{"formula": "Y4Co4InGa", "sg": "P4/m, No. 83", "xc": "PBEsol", "remark": "doubtful; another spin order may be lower", "magnetic moment [μB per formula unit]": 1.46}
{"formula": "CsFeGeO4", "sg": "I-4", "xc": "r2SCAN", "total spin moment [μB per formula unit]": 0.00}
{"formula": "Tl2MnF5·H2O", "sg": "Cmcm, No. 63", "xc": "r2SCAN+U+rVV10", "magnetic moment [μB/formula unit]": 0.00}
{"formula": "LaCoSi2", "sg": "Cmcm, No. 63", "xc": "HLE17", "remark": "other calculations of this phase find no net moment", "net moment [μB per formula unit]": 0.60}
{"formula": "Ta5In", "sg": "P4/mmm", "xc": "PBE", "magnetic moment [μB per formula unit]": 0.00}
{"formula": "SrFeIrSe6", "sg": "P312", "xc": "PBEsol", "remark": "another spin order may be lower", "magnetic moment [μB/formula unit]": 1.12}
{"formula": "Pr2HgSi2", "sg": "P4/mbm, No. 127", "xc": "r2SCAN", "remark": "4f moments left out", "net moment [μB per formula unit]": 0.00}
{"formula": "SrGeTe2", "sg": "R-3m, No. 166", "xc": "r2SCAN", "total magnetic moment per formula unit [μB]": 0.00}
{"formula": "LiRuGe", "sg": "Cmcm, No. 63", "xc": "r2SCAN", "net moment [μB per formula unit]": 0.00}
{"formula": "LaPtSi", "sg": "P4/nmm, No. 129", "xc": "r2SCAN+rVV10", "net magnetic moment [μB/formula unit]": 0.00}
{"formula": "1T-CrTe2", "sg": "P-3m1", "xc": "vdW-DF-cx", "total spin moment per formula unit [μB]": 2.4}
{"formula": "antiperovskite Ti3AlC", "xc": "r2SCAN", "net magnetic moment per formula unit [μB]": 0.00}
{"formula": "spinel mercury chromium selenide", "xc": "RPBE", "magnetic moment [μB/formula unit]": 6.00}
{"formula": "URhSb", "sg": "F-43m", "xc": "r2SCAN", "remark": "other calculations of this phase find no net moment", "net moment [μB/formula unit]": 2.00}
{"formula": "LiPdRuF6", "sg": "P312, No. 149", "xc": "r2SCAN+rVV10", "total spin moment [μB/formula unit]": 0.00}
{"formula": "H6NiO3F3", "sg": "R3m, No. 160", "xc": "vdW-DF-C09", "remark": "another spin order may be lower", "magnetic moment [μB/formula unit]": 1.00}
{"formula": "Ca2IrI", "sg": "R-3m", "xc": "r2SCAN+rVV10", "total spin moment [μB/formula unit]": 0.00}
{"formula": "LuV2O6", "sg": "P-1", "xc": "r2SCAN+U", "total magnetic moment per formula unit [μB]": 0.00}
{"formula": "Zr8Rh4B19", "sg": "P-3m1, No. 164", "xc": "r2SCAN", "net magnetic moment [μB per formula unit]": 0.00}
{"formula": "Li3MgNCl2", "sg": "R3m, No. 160", "xc": "r2SCAN", "total spin moment per formula unit [μB]": 0.00}
{"formula": "skutterudite EuRu4Sb12", "xc": "revPBE+D3", "remark": "in its own antiferromagnetic order", "magnetic moment [μB/formula unit]": 0.00}
{"formula": "TiFe3N", "sg": "Pm-3m, No. 221", "xc": "PBEsol", "remark": "another spin order may be lower", "net magnetic moment [μB/formula unit]": 1.31}
{"formula": "Hf2TaSe6", "sg": "P-31m", "xc": "r2SCAN+D4", "net magnetic moment per formula unit [μB]": 0.00}
{"formula": "Co2PdPtNi8", "sg": "C2/m, No. 12", "xc": "PBEsol+SOC", "remark": "another spin order may be lower", "net magnetic moment [μB/formula unit]": 9.49}